Simulation summary

Q: What does PBEsol+D3 give for CaHgAs (C2/m)?
A: The unit cell volume (12 atoms) is 283.7 Å³ and the volume per atom is 23.64 Å³.

Q: What does PBEsol give for Ga$_{3}$AlSeTe$_{5}$ (Cm, No. 8)?
A: The unit-cell volume is 598.8 Å³, the number of formula units Z is 2 and the volume per atom is 29.94 Å³.

Q: What does PET-OMat-S (machine-learned potential) give for Y$_{2}$ScAg (P4mm, No. 99)?
A: The unit cell volume is 105.9 Å³ and the number of atoms in the cell is 4.

Q: What does PET-OMAD-S (machine-learned potential) give for Ga5As4Sb (R3m)?
A: The volume of the unit cell (hexagonal axes) is 714.8 Å³, the number of formula units Z is 3 and the volume per atom is 23.82 Å³.

Q: What does r²SCAN give for Co$_{14}$Ni (P4$_{2}$/mnm, No. 136)?
A: The cell volume (Z = 2) is 326.1 Å³.

Task: estimate the HSE06 result for CsRbTe$_{2}$ (Pmc2$_{1}$, No. 26).
Answer: volume of the conventional unit cell 353.9 Å³, number of formula units Z 2 and volume per atom 44.24 Å³

Q: What does r²SCAN give for CdAs$_{2}$ (Pna2$_{1}$, No. 33)?
A: The cell volume V (Z = 4) is 329.8 Å³.

Task: estimate the r²SCAN result for AgI (Fm$\bar{3}$m, No. 225).
Answer: unit cell volume (Z = 4) 229.9 Å³

Q: What does r2SCAN+rVV10 give for CsPt$_{2}$Sb (Pmmn, No. 59)?
A: The cell volume (Z = 2) is 232.7 Å³.

Task: estimate the r²SCAN result for TiCuNi$_{4}$ (R3m, No. 160).
Answer: cell volume (hexagonal axes, 18 atoms) 208.8 Å³

Q: What does MACE-MPA-0 (machine-learned potential) give for LaPt$_{2}$AgSi$_{2}$ (P$\bar{3}$m1, No. 164)?
A: The unit cell volume is 113.1 Å³ and the number of formula units Z is 1.

Task: estimate the PBE+D3(BJ) result for CdI2-type PtSe$_{2}$.
Answer: unit cell volume 59.35 Å³ and number of formula units Z 1

Task: estimate the LDA result for Pb$_{2}$Sn$_{2}$SeS$_{2}$Te (Cm, No. 8).
Answer: cell volume 420.0 Å³ and number of atoms in the cell 16

Q: What does r2SCAN+D4 give for Ge$_{3}$As$_{2}$Te$_{6}$ (R$\bar{3}$m, No. 166)?
A: The unit cell volume (hexagonal axes) is 898.3 Å³, the number of atoms in the cell is 33 and the volume per atom is 27.22 Å³.

Q: What does r2SCAN+rVV10 give for HgC$_{3}$NH$_{10}$I$_{3}$ (P2$_{1}$/c, No. 14)?
A: The unit cell volume (72 atoms) is 1174 Å³.

Q: What does GFN1-xTB (tight binding) give for Ga$_{2}$Al$_{2}$NAsP$_{2}$ (Cm, No. 8)?
A: The cell volume V is 617.2 Å³, the number of formula units Z is 4 and the volume per atom is 19.29 Å³.

Q: What does HSEsol give for B19 MoIr (Pmma, No. 51)?
A: The unit cell volume is 56.97 Å³ and the number of formula units Z is 2.

Q: What does r2SCAN+rVV10 give for FrAmBr$_{6}$ (R$\bar{3}$m, No. 166)?
A: The unit cell volume (hexagonal axes, Z = 3) is 888.2 Å³.

Task: estimate the PBE result for Ta$_{2}$NbP$_{3}$ (Pmc2$_{1}$, No. 26).
Answer: volume of the unit cell (12 atoms) 195.3 Å³

Task: estimate the r²SCAN result for Mn$_{4}$AuZn (P4/mmm, No. 123).
Answer: unit cell volume (6 atoms) 89.88 Å³

Q: What does PET-MAD-S 1.6 (machine-learned potential) give for SiSn (R-3m)?
A: The volume of the conventional unit cell (hexagonal axes) is 327.1 Å³, the number of formula units Z is 6 and the volume per atom is 27.26 Å³.

Q: What does r²SCAN give for SrGa$_{2}$H$_{2}$ (P$\bar{3}$m1, No. 164)?
A: The unit cell volume is 78.25 Å³ and the number of formula units Z is 1.

Task: estimate the PET-OMAD-S (machine-learned potential) result for LaPb$_{3}$ (Pm$\bar{3}$m, No. 221).
Answer: unit cell volume (4 atoms) 118.0 Å³

Q: What does r²SCAN give for MgZn$_{5}$Se$_{6}$ (P$\bar{6}$2m, No. 189)?
A: The volume of the conventional unit cell (Z = 1) is 277.6 Å³.